Computed values

r2SCAN gives La4Pt2Au3 (P-3m1) an interband ε2 (0.5 eV) of 77, an interband ε2 (0.75 eV) of 52, an interband ε2 (1 eV) of 40, an interband ε2 (1.25 eV) of 28, an interband ε2 (1.5 eV) of 21 and an interband ε2 (2 eV) of 11.

r2SCAN predicts that KSbO3-type Bi3Ru3O11 has a vibrational free energy (50 K) of 62 meV/atom, a vibrational free energy (100 K) of 60 meV/atom, a vibrational free energy (200 K) of 48 meV/atom, a vibrational free energy (298 K) of 29 meV/atom, a vibrational free energy (600 K) of -65 meV/atom and a vibrational free energy (1000 K) of -246 meV/atom.

r2SCAN+U predicts that NiCr3(PO4)4 (Pm) has a bulk over shear modulus of 1.29, a longitudinal sound speed of 6.69 km/s, a transverse sound speed of 4.13 km/s, a mean sound speed of 4.55 km/s, a Debye temperature of 614 K and a minimum lattice thermal conductivity of 1.7 W/(m K).

r2SCAN+U shifted to the HSE06 gap gives Na2Fe(SO4)2·4H2O (P21/c) an onset of direct absorption at 1 per μm of 6.29 eV, a calculated onset above band gap of 1.94 eV, an onset of direct absorption at 10 per μm of 7.27 eV, a direct absorption at 589 nm of 0.00 per μm and an efficiency of an ideal solar cell 0.5 μm thick by direct absorption of 0.0 %.

PET-OMAD-S (machine-learned potential) gives Ca3Se2Te (P-3m1) (at 3 GPa) a lowest optical phonon at the zone centre (negative if imaginary) of 92.27 cm⁻¹, a mean lattice thermal conductivity at 300 K of 9.063 W/(m K), a lattice thermal conductivity across the c axis at 300 K of 8.978 W/(m K), a lattice thermal conductivity along the c axis at 300 K of 9.231 W/(m K) and a mean lattice thermal conductivity at 300 K with a single isotope of each element of 9.508 W/(m K).

HSE06 predicts that CrAg8 (I4/mmm) has a density of states within about 0.2 eV of the Fermi level of 0.236 states/eV per atom, a spin polarisation near the Fermi level of -10.94 % and a largest spin moment on one atom of 4.281 μB.

HSE06 predicts that Sc3Bi2 (R-3m) (remark: without LO-TO splitting) has a top optical phonon of 263 cm-1.

PET-MAD-S 1.6 (machine-learned potential) gives ordered In0.625Ga0.375P0.5As0.5 (R3m) (remark: without LO-TO splitting) a top optical phonon of 350 cm-1.

r2SCAN predicts that NbMnRhAl (F-43m) has a volume of 13.9 Å³/atom.

r2SCAN+rVV10 gives the Cu2ZnGeSe4 (101)/TlI (010) interface a work of separation of 0.40 J/m², a shortest distance across of 2.59 Å and an interface dipole of 1.21 eV.

r2SCAN predicts that MgIrAs (Pnma) has an absorption of a small sphere in water (400 to 700 nm) of 14 μm²/μm³ and an absorption of a small sphere in water (700 to 1350 nm) of 5.4 μm²/μm³.

r2SCAN gives cubic Laves phase LuCo2 (Fd-3m) a largest atomic moment of 1.50 μB, a magnetisation of 0.58 T, a size of the spin polarisation at Fermi level of 69 % and a lead of parallel spins over the best other order of 63 meV per magnetic atom.